{"formula": "HfZrTi₂O₈", "sg": "I4̄", "xc": "DFT (PBE)", "unit cell volume (24 atoms) [Å³]": 261.6}